Computed values

| crystal | symmetry | system | theory | result |
|---|---|---|---|---|
| Pt3Ge | C2/m | (11-1) surface, ending in Pt over PtGe | r²SCAN | outward relaxation of surface Pt atoms relative to the slab center -0.17 Å |
| rock-salt ScN | Fm-3m, No. 225 | (210) surface, top layer ScN, then ScN | r²SCAN | outward relaxation of surface Sc atoms relative to the slab center -0.11 Å; outward relaxation of surface N atoms relative to the slab center -0.09 Å |